Task: estimate the r2SCAN result for hexagonal C8 Pb5 Zr12 (P6_3/mmc).
Answer: volume of the unit cell (50 atoms) 869.5 Å³

Task: estimate the r2SCAN result for monoclinic N1 Sb3 Sn2 Zn2 (C2).
Answer: volume of the unit cell 412.0 Å³ and number of formula units Z 2

Q: What does r2SCAN+U give for ilmenite-type CoMnO3?
A: The volume of the unit cell (hexagonal axes, 30 atoms) is 290.7 Å³ and the volume per atom is 9.690 Å³.

Task: estimate the r2SCAN result for LiTbW2O8 (P1).
Answer: volume of the unit cell (Z = 1) 147.7 Å³

Task: estimate the PBE+U result for triclinic Cs6 Ge2 Mn1 O8 (P-1).
Answer: volume of the unit cell (Z = 1) 415.3 Å³

Task: estimate the vdW-DF2 result for rock salt TaC (Fm-3m).
Answer: volume of the unit cell (Z = 4) 94.48 Å³ and volume per atom 11.81 Å³

Task: estimate the r2SCAN result for tetragonal Al1 Re1 Si1 (I4mm).
Answer: volume of the unit cell (6 atoms) 80.82 Å³

Q: What does r2SCAN give for hexagonal Fe1 Mn1 Ni6 (P-6m2)?
A: The volume of the unit cell (8 atoms) is 87.92 Å³.

Q: What does HISS give for tetragonal Ag1 Pt3 (I4/mmm)?
A: The volume of the unit cell (Z = 2) is 123.8 Å³.

Q: What does LDA give for tetragonal ordered Hf0.5Zr0.5SiO4 (I-4m2)?
A: The volume of the unit cell is 252.8 Å³, the number of atoms in the cell is 24 and the volume per atom is 10.53 Å³.

Task: estimate the PBE0 result for antifluorite Na2Te.
Answer: volume of the unit cell (12 atoms) 385.7 Å³

Q: What does r2SCAN give for trigonal Cs1 Fe1 H6 Mg1 Rb1 (P3m1)?
A: The volume of the unit cell is 157.3 Å³ and the number of atoms in the cell is 10.

Q: What does HSE06 give for tetragonal Ba1 Cl4 Pb1 (P4/mmm)?
A: The volume of the unit cell (Z = 1) is 184.8 Å³.

Task: estimate the PBEsol result for alphaII-VPO5.
Answer: volume of the unit cell 160.3 Å³, number of formula units Z 2 and volume per atom 11.45 Å³

Q: What does r2SCAN give for rhombohedral Ac2 Pd6 Si1 (R-3m)?
A: The volume of the unit cell (hexagonal axes) is 531.1 Å³ and the number of atoms in the cell is 27.

Q: What does r2SCAN+SOC give for InTi2C (R3m)?
A: The volume of the unit cell (hexagonal axes, Z = 3) is 180.3 Å³.